Task: estimate the r2SCAN+rVV10 result for Ca2SI2 (R-3m).
Answer: calculated E_g 3.07 eV